Simulation summary

In2OY4 [I4/mmm] was studied in r²SCAN (remark: metallic, and in good metals electrons carry most of the heat), where its bulk-to-shear modulus ratio equals 1.61, its compressional wave velocity equals 4.80 km/s, its transverse speed of sound equals 2.80 km/s, its mean sound velocity vm equals 3.10 km/s, its TD equals 315 K and its κ_min equals 0.67 W/mK.
Within r²SCAN, AlBaMg11 [C2/m] (remark: metallic, and in good metals electrons carry most of the heat) is found to have a bulk-to-shear modulus ratio of 1.40, a compressional wave velocity of 5.67 km/s, a transverse speed of sound of 3.43 km/s, a mean sound velocity vm of 3.79 km/s, a TD of 388 K and a κ_min of 0.82 W/mK.
Ga6Mn2Zr3 [Pmmn] was studied in r²SCAN (remark: metallic, and in good metals electrons carry most of the heat), where its bulk-to-shear modulus ratio equals 1.42, its compressional wave velocity equals 5.30 km/s, its transverse speed of sound equals 3.19 km/s, its mean sound velocity vm equals 3.53 km/s, its TD equals 409 K and its κ_min equals 0.98 W/mK.
Within r²SCAN, NaNdO4Ti [P4/nmm] is found to have a bulk-to-shear modulus ratio of 2.19, a compressional wave velocity of 6.27 km/s, a transverse speed of sound of 3.34 km/s, a mean sound velocity vm of 3.74 km/s, a TD of 474 K and a κ_min of 1.3 W/mK.